Calculated properties

tetragonal As1 Bi1 Ca4 O1 (I4mm), T = 300 K by r²SCAN => a-axis phonon thermal conductivity κ_ph 3.3 W/(m·K), phonon thermal conductivity along b 3.3 W/(m·K), c-axis lattice thermal conductivity 2.1 W/(m·K)
LaCu2CmO4 (P-3m1) by r²SCAN => energy above the ground-state hull 39 meV per atom, cohesive energy per atom 5.77 eV per atom, ρ 6.85 g/cm^3, net magnetic moment 0.00 μB per formula unit, formation enthalpy with spin-orbit coupling -2.404 eV per atom
monoclinic S6 Sb2 Sc1 Tl3 (C2/m) by r2SCAN+rVV10 => electron effective mass in a direction tilted 19 degrees from the perpendicular to the ab plane 0.25 m_0, electron effective mass along b 0.27 m_0, effective electron mass at 19° to the a direction 0.30 m_0
monoclinic In1 K1 O1 (C2/m) by r2SCAN+rVV10 => energy above the ground-state hull 44 meV per atom, cohesive energy per atom 3.43 eV per atom, ρ 4.23 g/cm^3
monoclinic Mo1 Pd6 Pt2 (C2/m) by r²SCAN => C46 0.9 GPa
triclinic C₈H₂₀F₆N₄O₆PRh₂ (P1̄) by r2SCAN+rVV10 => energy above the ground-state hull 139 meV per atom, cohesive energy per atom 4.39 eV per atom, ρ 2.32 g/cm^3
triclinic Ag1 Ca1 K1 S1 Se1 (P1̄) by GGA-PBEsol => S-wave velocity of the polycrystalline material 1.596 km/s, Debye temperature from elastic wave velocities 172.0 K
Hf2Nb2CN (Cmmm) by HSE => atomic volume 14.7 A^3/atom